Simulation summary

MgCr3O(PO4)3 in P2_1/m, monoclinic | r2SCAN+U | E_form -2.5 eV per atom
Li8AlN in P3m1 | r²SCAN | E_form -0.3 eV per atom
SnNb2O7 in Cmmm, orthorhombic | r2SCAN+rVV10 | E_form -2.5 eV per atom
Sc2HfIn in P4/mmm, tetragonal | HSE | E_form -0.3 eV per atom